compound	symmetry	theory	resistivity times mean free path along worst axis [×10⁻¹⁶ Ω m²]	spin polarisation of current [%]
Nb3Se2S4	P3m1	r2SCAN+rVV10	129	34